Computed values

ZnV3O8 (space group P21/m); r2SCAN+U; magnetic ordering temperature in the mean-field approximation: 31 K; Weiss constant θ: 31 K; width of the magnon spectrum: 28 meV
Li4MnO6Pd (space group C2); r2SCAN+U; magnetic ordering temperature in the mean-field approximation: 12 K; Weiss constant θ: 12 K
Sr2CuRhO6 (space group I4/m); r²SCAN; magnetic ordering temperature in the mean-field approximation: 522 K; width of the magnon spectrum: 307 meV
Ti3Zn2In (space group P4/mmm); r²SCAN; magnetic ordering temperature in the mean-field approximation: 383 K; width of the magnon spectrum: 451 meV